Computed values

amorphous C62Si38 at 2.567 g/cm³ by r2SCAN+rVV10 (remark: a learned potential made the glass; this method failed its lab check; its conductivities tend to be low) → Allen-Feldman thermal conductivity (600 K) 1.37 W/(m K)
a-Sb0.31Te0.34Se0.35 by r2SCAN+rVV10 (remark: a learned potential made the glass; this method failed its lab check; its conductivities tend to be low) → Allen-Feldman thermal conductivity (600 K) 0.162 W/(m K)
amorphous Hf53Al27Si20 oxide by r2SCAN+rVV10 (remark: a learned potential made the glass; this method failed its lab check; its conductivities tend to be low) → Allen-Feldman thermal conductivity (100 K) 0.339 W/(m K), Allen-Feldman thermal conductivity (150 K) 0.483 W/(m K), Allen-Feldman thermal conductivity (200 K) 0.595 W/(m K), Allen-Feldman thermal conductivity (250 K) 0.679 W/(m K), Allen-Feldman thermal conductivity (400 K) 0.824 W/(m K), Allen-Feldman thermal conductivity (500 K) 0.872 W/(m K)
a-In0.4Zn0.37Zr0.23O1.43 by r2SCAN+rVV10 (remark: a learned potential made the glass; this method failed its lab check; its conductivities tend to be low) → Allen-Feldman thermal conductivity (600 K) 0.934 W/(m K)
a-Si0.61Al0.27B0.12O1.805 by r2SCAN+rVV10 (remark: a learned potential made the glass; this method failed its lab check; its conductivities tend to be low) → Allen-Feldman thermal conductivity (100 K) 0.438 W/(m K), Allen-Feldman thermal conductivity (150 K) 0.611 W/(m K), Allen-Feldman thermal conductivity (200 K) 0.734 W/(m K), Allen-Feldman thermal conductivity (250 K) 0.823 W/(m K), Allen-Feldman thermal conductivity (400 K) 0.980 W/(m K), Allen-Feldman thermal conductivity (500 K) 1.04 W/(m K)
amorphous Zn68W20Ge12 oxide by r2SCAN+rVV10 (remark: a learned potential made the glass; this method failed its lab check; its conductivities tend to be low) → Allen-Feldman thermal conductivity (100 K) 0.383 W/(m K), Allen-Feldman thermal conductivity (150 K) 0.484 W/(m K), Allen-Feldman thermal conductivity (200 K) 0.548 W/(m K), Allen-Feldman thermal conductivity (250 K) 0.592 W/(m K), Allen-Feldman thermal conductivity (400 K) 0.663 W/(m K), Allen-Feldman thermal conductivity (500 K) 0.685 W/(m K)
a-Ti0.63Ta0.24La0.13O2.055 by r2SCAN+rVV10 (remark: a learned potential made the glass; this method failed its lab check; its conductivities tend to be low) → Allen-Feldman thermal conductivity (100 K) 0.420 W/(m K), Allen-Feldman thermal conductivity (150 K) 0.606 W/(m K), Allen-Feldman thermal conductivity (200 K) 0.743 W/(m K), Allen-Feldman thermal conductivity (250 K) 0.842 W/(m K), Allen-Feldman thermal conductivity (400 K) 1.01 W/(m K), Allen-Feldman thermal conductivity (500 K) 1.06 W/(m K)
amorphous Ge31Sb11Te58 by r2SCAN+rVV10 (remark: a learned potential made the glass; this method failed its lab check; its conductivities tend to be low) → Allen-Feldman thermal conductivity (600 K) 0.164 W/(m K)
amorphous Al55Ti30Y15 oxide by r2SCAN+rVV10 (remark: a learned potential made the glass; this method failed its lab check; its conductivities tend to be low) → Allen-Feldman thermal conductivity (100 K) 0.507 W/(m K), Allen-Feldman thermal conductivity (150 K) 0.764 W/(m K), Allen-Feldman thermal conductivity (200 K) 0.956 W/(m K), Allen-Feldman thermal conductivity (250 K) 1.10 W/(m K), Allen-Feldman thermal conductivity (400 K) 1.33 W/(m K), Allen-Feldman thermal conductivity (500 K) 1.41 W/(m K)
a-Si0.37Te0.4Se0.23 by r2SCAN+rVV10 (remark: a learned potential made the glass; this method failed its lab check; its conductivities tend to be low) → Allen-Feldman thermal conductivity (100 K) 0.115 W/(m K), Allen-Feldman thermal conductivity (150 K) 0.124 W/(m K), Allen-Feldman thermal conductivity (200 K) 0.129 W/(m K), Allen-Feldman thermal conductivity (250 K) 0.132 W/(m K), Allen-Feldman thermal conductivity (400 K) 0.136 W/(m K), Allen-Feldman thermal conductivity (500 K) 0.137 W/(m K)
a-Hf0.5Si0.23Lu0.14Al0.13O1.865 by r2SCAN+rVV10 (remark: a learned potential made the glass; this method failed its lab check; its conductivities tend to be low) → Allen-Feldman thermal conductivity (100 K) 0.338 W/(m K), Allen-Feldman thermal conductivity (150 K) 0.462 W/(m K), Allen-Feldman thermal conductivity (200 K) 0.559 W/(m K), Allen-Feldman thermal conductivity (250 K) 0.631 W/(m K), Allen-Feldman thermal conductivity (400 K) 0.753 W/(m K), Allen-Feldman thermal conductivity (500 K) 0.793 W/(m K)
amorphous Hf75Lu25 oxide by r2SCAN+rVV10 (remark: a learned potential made the glass; this method failed its lab check; its conductivities tend to be low) → Allen-Feldman thermal conductivity (600 K) 0.931 W/(m K)